First-principles data

olivine-type Mg2S4Si, antisite Mg on the Si sublattice (MgSi)
functional: r2SCAN with HSE06 band edges
remark: further charges may be stable
N_unpaired (q = +3): 1
N_unpaired (q = +2): 0.00
N_unpaired (q = -1): 1
N_unpaired (q = -2): 0.00

Co3HfTa2Zn6 (space group Cmm2, orthorhombic)
functional: PBEsol
D(E) averaged from about 0.4 eV below to about 0.4 eV above EF: 0.610 states/eV per atom
VRH shear modulus G: 64.82 GPa
E_Hill: 169.6 GPa
ν_VRH: 0.308
polycrystalline P-wave velocity: 4.597 km/s
speed of sound (shear waves, polycrystal): 2.419 km/s

Fe-B-Nb metallic glass (12 at.% B and 10 at.% Nb, balance Fe)
functional: r²SCAN
remark: a learned potential made the glass; this method failed its lab check
κ_lat at room temperature: 0.84 W/m·K

AlMoSb (space group I4mm, tetragonal), (1 0 0) surface, 6.9-Å-thick slab
functional: r²SCAN
calculated band-gap energy: 0.00 eV

Am5As2O10Cl (space group C2/m)
functional: r²SCAN
E_hull: 1 meV/atom
cohesive energy of the solid: 5.32 eV/atom
crystallographic density Dx: 9.22 g cm⁻³
E_form (SOC): -2.752 eV/atom

C15H20BrNO3 (space group P21, monoclinic)
functional: r2SCAN+rVV10
electron effective mass m*: 9.10 mₑ

Ga4Rh2Y3 (space group C2/m, monoclinic)
functional: r²SCAN
minimum Rh–Ga interatomic distance: 2.52 Å
minimum Y–Rh interatomic distance: 2.95 Å
minimum Y–Ga interatomic distance: 2.98 Å

AlCu3Se4 (space group I-42m, tetragonal), (1 1 2) surface, Cu3Al-terminated, with 4 Se beneath
functional: r²SCAN
vacuum work function: 5.34 eV

Mn3NiPt4 (space group Cmmm, orthorhombic)
functional: r²SCAN
remark: metallic, and in good metals electrons carry most of the heat
Pugh's ratio B/G: 2.09
speed of longitudinal sound waves: 4.61 km/s
transverse sound velocity: 2.49 km/s
average speed of sound: 2.78 km/s
Debye temperature (ΘD): 341 K
amorphous limit of the lattice thermal conductivity: 0.91 W/m·K

AcNa2S4Y (space group P2/m, monoclinic)
functional: DD-RSH-CAM
calculated band-gap energy: 4.13 eV

Cr4Ta5 (space group I4/mmm, tetragonal)
functional: r2SCAN-L
D(E) averaged from about 0.2 eV below to about 0.2 eV above EF: 0.871 states/eV per atom

Cr2Ta5 (space group R-3m, rhombohedral)
functional: rSCAN
calculated band-gap energy: 0.00 eV

Tl2Mn3F8 (space group C2/m)
functional: r2SCAN+U
electron effective mass m*: 0.68 mₑ

Cu2In2Te3S (space group C2)
functional: r2SCAN+rVV10
shear modulus G: 22.8 GPa
E: 60.5 GPa
ν: 0.32
crystallographic density Dx: 5.86 g cm⁻³
bulk modulus B: 57.0 GPa
universal anisotropic index: 0.86

bartelkeite (PbFeGe3O7(OH)2·H2O)
functional: r2SCAN+U
Néel temperature: 3.1 K
magnetic ordering temperature in the mean-field approximation: 7.3 K
paramagnetic Curie temperature θp: -11 K
width of the magnon spectrum: 1.2 meV
maximum magnon velocity: 0.95 km/s
smallest spin wave velocity: 0.12 km/s

CuIr4La2P3 (space group P-4m2, tetragonal), Sb dopant on a P site (SbP) (5-fold site), sublattice concentration 1/9
functional: r2SCAN-L
remark: doubtful: it includes the strain energy of another functional's geometry
ΔE_sub: 0.97 eV